Simulation summary

| compound | symmetry | case | theory | remark | result |
|---|---|---|---|---|---|
| Ba<sub>2</sub>(BO<sub>3</sub>)Br | P-3m1, No. 164 | substitutional K impurity at the Ba site, 2d site at (1/3, 2/3, 0.7) | r2SCAN with HSE06 band edges | further charges may be stable | number of unpaired electrons in the 0 charge state 1; number of unpaired electrons in the -1 charge state 0.00 |
| BaSr3Ag4 | Im-3m | - | r2SCAN | - | formation enthalpy -0.2 eV/atom |
| MgAl<sub>2</sub>Se<sub>4</sub> | R-3m, No. 166 | Se antisite on the Al site, under the most favorable growth conditions for the defect | r2SCAN+rVV10 with HSE06 band edges | further charges may be stable | formation energy with the Fermi level at midgap 0.97 eV |
| CuMg<sub>14</sub>FeO<sub>16</sub> | P4/mmm, No. 123 | - | r2SCAN+U | - | atomic volume 9 Å^3/atom |
| In<sub>2</sub>CrF<sub>5</sub> | C2/m, No. 12 | - | r2SCAN+U+rVV10 | - | ΔE to next VB (same spin) 0.24 eV |
| InSnBi | F-43m, No. 216 | - | HSE06 | - | bandgap calculated with spin–orbit coupling (SOC) 0.00 eV |
| La2RhGe | P21/m | - | r2SCAN | - | La 5d orbital occupancy per atom 2.1; mean energy of the filled lanthanum 5d states measured from the Fermi level -1.94 eV; La 4f orbital occupancy per atom 0.2; mean energy of the filled lanthanum 4f states measured from the Fermi level -1.57 eV; Rh 4d orbital occupancy per atom 8.3; mean energy of the filled rhodium 4d states measured from the Fermi level -2.36 eV |
| BNi₄Tb | P6/mmm, No. 191 | - | r2SCAN | - | bulk resistivity at room temperature 18 uOhm cm |
| Mg<sub>4</sub>ZnS<sub>5</sub> | R3m, No. 160 | - | SevenNet-l3i5+D3(BJ) (machine-learned potential) | without LO-TO splitting | maximum zone-center phonon frequency (no LO-TO splitting) 418 cm⁻¹ |
| InGaN<sub>2</sub> | I-42d, No. 122 | - | r2SCAN | - | electron–LO-phonon coupling constant α<sub>e</sub> 0.241; electron polaron binding energy E<sub>p</sub> 19 meV; electron-polaron mass m<sub>pol</sub> 0.096 m0; Fröhlich polaron coupling constant for holes 0.850; polaron binding energy E<sub>p</sub> (holes) 68 meV |
| O3-NaScO<sub>2</sub> | R-3m, No. 166 | 300 K | r2SCAN | - | phonon frequency below which 50% of the heat is carried 137 cm⁻¹; phonon frequency below which 90% of the heat is carried 314 cm⁻¹ |
| β-trisilicon tetranitride | P6<sub>3</sub>/m, No. 176 | N vacancy, Wyckoff 2c, x = 1/3, y = 2/3, z = 0.25 | HSE06 | further charges may be stable | E(0/1+) - E<sub>VBM</sub> 2.85 eV; E<sub>CBM</sub> - E(0/1+) 2.92 eV; E(2−/1−) - E<sub>VBM</sub> 5.31 eV; E<sub>CBM</sub> - E(2−/1−) 0.46 eV; E(3−/2−) - E<sub>VBM</sub> 5.39 eV; E<sub>CBM</sub> - E(3−/2−) 0.37 eV |